BeZnC [F-43m] was studied in DFT-r2SCAN, where its calculated least direct gap equals 2.46 eV. PbFCl-type NdSeF (at T = 300 K) was studied in DFT-r2SCAN, where its cubic forces at classical thermal displacements percent of harmonic equals 15, its four phonon percent of heat carrying phonons scattering equals 6 and its tunnelling percent of conductivity equals 3. Within MACE-MPA-0 (machine-learned potential), Fe4Co3Pd [I4/mmm] (remark: doubtful: it relaxed to a cell whose proportions differ from the given one's by over 8%) is found to have an elastic constant C44 of 128.6 GPa, a Poisson's ratio (Hill average) of 0.322, a longitudinal speed of sound in a polycrystal of 5.916 km/s, a transverse speed of sound in a polycrystal of 3.031 km/s and an elastic Debye temperature of 438.1 K. Within DFT-r2SCAN, Ca2AuSi3 [Fmmm] is found to have an electrons per atom (filled shells, Au 5d) of 9.6, a band centre from the Fermi level (filled shells, Au 5d) of -5.70 eV, an electrons per atom (filled shells, Si 3p) of 3.5 and a band centre from the Fermi level (filled shells, Si 3p) of -3.34 eV. GdBr3·6H2O [P2/c] was studied in r2SCAN+rVV10, where its energy above hull equals 0.0 meV/atom, its cohesive energy equals 3.76 eV/atom and its density equals 3.18 g/cm³. InGa4AsSb4 [Imm2] was studied in DFT-HSE06, where its lattice constant a equals 4.348 Å, its lattice constant b equals 21.62 Å, its lattice constant c equals 6.126 Å, its density equals 5.513 g/cm³, its mean distance to the nearest neighbour equals 2.600 Å and its shortest distance between two atoms equals 2.476 Å. Within DFT-r2SCAN, MnAuAsO [P4/nmm] is found to have a log moment slope with log volume of 0.30 and a hydrostatic bulk modulus of 63.5 GPa. C18H26N4NiO4 [P-1] was studied in r2SCAN+rVV10, where its magnetisation equals 0.051 T. Within DFT-r2SCAN, CaNi4Cu8 [I4/mmm] (remark: metallic, and in good metals electrons carry most of the heat) is found to have a bulk over shear modulus of 2.43, a longitudinal sound speed of 5.23 km/s, a transverse sound speed of 2.70 km/s, a mean sound speed of 3.02 km/s, a Debye temperature of 387 K and a minimum lattice thermal conductivity of 1.1 W/(m K). The neutral point defect V_{Ta} in TaNb2WS8 [P-6m2] (supercell of 48 atoms) was studied in optB88-vdW, where its density of states within about 0.4 eV of the Fermi level equals 0.515 states/eV per atom. Sr2NiPt3Ge4 [P-4m2] was studied in DFT-r2SCAN, where its plasma frequency equals 4.60 eV, its rms Fermi velocity equals 5.84 ×10⁵ m/s, its resistivity times mean free path equals 13.9 ×10⁻¹⁶ Ω m², its lowest plasma frequency equals 2.84 eV, its highest plasma frequency equals 5.27 eV and its resistivity times mean free path along best axis equals 10.3 ×10⁻¹⁶ Ω m². Within r2SCAN+SOC, valence-band holes in tungstic oxide (WO3) [Pbcm] is found to have a highest power factor over relaxation time (300 K) of 17 ×10¹⁰ W/(m K² s), a highest power factor over relaxation time (600 K) of 46 ×10¹⁰ W/(m K² s) and a highest power factor over relaxation time (900 K) of 70 ×10¹⁰ W/(m K² s). ordered ZrSi0.5Ge0.5O4 [I-4m2] was studied in rigid-ion Morse (force field), where its shear modulus (Hill average) equals 97.82 GPa, its Young's modulus (Hill average) equals 258.9 GPa, its energy of mixing from ZrSiO4 and ZrGeO4 in the I41/amd structure equals 5.702 meV/atom, its Poisson's ratio (Hill average) equals 0.323, its longitudinal speed of sound in a polycrystal equals 8.651 km/s and its transverse speed of sound in a polycrystal equals 4.421 km/s. ordered Na1.5Li0.5ZrSe3 [C2/m] was studied in DFT-r2SCAN, where its hole mass (along a) equals 0.49 m_e, its hole mass (along b) equals 0.49 m_e and its hole mass (normal to the ab plane) equals 4.5 m_e. Au3Zn2Sn2 [C2/m] was studied in DFT-r2SCAN, where its resistivity times mean free path along worst axis equals 15.8 ×10⁻¹⁶ Ω m². The point defect Sn_{Sb} in RbSb2 [C2/m] (4i position, fractional coordinates 0.1, 0, 0.61) was studied in r2SCAN+rVV10 with HSE06 band edges, where its transition level above valence band (0/-1) equals 0.12 eV and its transition level below conduction band (0/-1) equals 0.77 eV. TlMgAuSe2 [P2/c] was studied in r2SCAN+rVV10, where its calculated band gap equals 1.49 eV. CsRbMgPb [P2_1/m] was studied in DFT-r2SCAN, where its mean electron mass equals 0.15 m_e. Within r2SCAN+rVV10, C18H10Br2Cl4N2 [P2_1/c] is found to have an energy above hull of 298 meV/atom, a cohesive energy of 5.01 eV/atom and a density of 2.03 g/cm³. Within rVV10, MnFeSe2 [P-4m2] (remark: doubtful: the run may have ended in a false, metastable or unconverged electronic or spin state) is found to have an energy of formation of -0.24 eV/atom. Within HSE06+BSE, Rb3WO3F3 [R3] (+4.5% shear strain between [1-100] and [11-20]) is found to have a binding energy of the lowest direct exciton of 3.292 eV, an energy of the lowest bright exciton of 4.311 eV and a refractive index at 589 nm with excitons of 1.675. Sr2ScAlS5 [Cmc2_1] was studied in DFT-r2SCAN, where its rms displacement at 298 K (Al, a) equals 0.086 Å, its rms displacement at 298 K (Al, b) equals 0.097 Å, its rms displacement at 298 K (Al, c) equals 0.098 Å, its rms displacement at 298 K (S, a) equals 0.090 Å, its rms displacement at 298 K (S, b) equals 0.098 Å and its rms displacement at 298 K (S, c) equals 0.099 Å. Within DFT-r2SCAN, Hf3Zn2Ga4 [C2/m] is found to have a bulk modulus of 127 GPa. Within r2SCAN+rVV10, Ba4AgAuI2 [P2/m] is found to have a sunlight absorbed by an opaque piece of 59 %, a daylight through a 10 nm film of 72 %, a width of hyperbolic range of 0.25 eV and a mean interband ε2 from 800 to 2500 nm of 16.